CSc2Se [P63/mmc] / r²SCAN / α_s (opaque sample) 62 % / VLT (10 nm film) 32 % / spectral extent of optical hyperbolicity 0.00 eV / mean ε2 over 800–2500 nm (interband only, no Drude term) 3.3
BaO3 [Aea2], P = 10 GPa / r²SCAN / volume per atom 14.6 Å³/atom
S8SnTl3Y3 [R-3m] / HSE06 / calculated bandgap energy 0.68 eV
AgIrS2 [R-3m] / r²SCAN / hole effective mass m_h* harmonically averaged over directions 0.922 mₑ
K4HfSb2F14 [P-1] / r²SCAN / volume per atom 16.3 Å³/atom
C6H4Cl3N [P21] / r2SCAN+rVV10 / CBM effective mass 7.40 mₑ
KS4Sn [P21/c] / r2SCAN+rVV10 / bulk modulus divided by modulus of rigidity 1.86 / P-wave velocity V_P 3.68 km/s / transverse wave speed c_T 2.06 km/s / average sound velocity 2.29 km/s / T_D 229 K / glass limit of κ_lat 0.49 W m-1 K-1
Sr3AcRhO6 [R-3c] / r²SCAN / m_h (∥ ab) 4.7 mₑ / c-axis hole effective mass 2.3 mₑ
AsRh6Sb3Sr [P-6m2] / r²SCAN (remark: metallic, and in good metals electrons carry most of the heat) / bulk modulus divided by modulus of rigidity 2.53 / P-wave velocity V_P 5.01 km/s / transverse wave speed c_T 2.55 km/s / average sound velocity 2.85 km/s / T_D 326 K / glass limit of κ_lat 0.83 W m-1 K-1
ordered CdS0.2Se0.8 [I-4m2] / PBEsol / C13 47.76 GPa / C33 65.25 GPa / C44 22.92 GPa / VRH Poisson's ratio 0.366 / polycrystalline P-wave velocity 3.685 km/s / transverse wave speed c_T in a polycrystalline solid 1.693 km/s
Bi2Ga5PSb2 [R3m] / r²SCAN / softest optical mode frequency at q = 0 (negative if unstable) 27.65 cm⁻¹
BeAl2O4 [Pnma] / PBE0 / C33 533 GPa / C44 149 GPa / C66 147 GPa